Simulation summary

According to r2SCAN, Mn2Pt4Zn3 (C2/m) has a magnitude of ms(Mn) with SOC of 3.97 Bohr magnetons.
At the r2SCAN level, Cr1 W3 (Fm-3m, #225) shows a magnitude of ms(Cr) with SOC of 0.43 Bohr magnetons and a net spin moment with SOC of 0.20 μB per formula unit.
According to r2SCAN, Li2 Na3 O6 Pu1 (C2/m, #12) has a magnitude of ms(Pu) with SOC of 1.08 Bohr magnetons and a net spin moment with SOC of 0.97 μB per formula unit.
At the r2SCAN+U level, Ac1 O6 Pu1 Rb2 (Fm-3m, #225) shows a magnitude of ms(Pu) with SOC of 1.17 Bohr magnetons.
According to r2SCAN+U, Al1 Cr1 O6 Ta1 (P42nm, #102) has a magnitude of ms(Cr) with SOC of 1.77 Bohr magnetons and a net spin moment with SOC of 2.00 μB per formula unit.
According to r2SCAN+rVV10, MgCd2MnTe4 (Pmm2) has a magnitude of ms(Mn) with SOC of 4.37 Bohr magnetons.
According to r2SCAN+U, Br6 Cd1 K1 Np1 (P-31c, #163) has a magnitude of ms(Np) with SOC of 3.66 Bohr magnetons and a net spin moment with SOC of 3.89 μB per formula unit.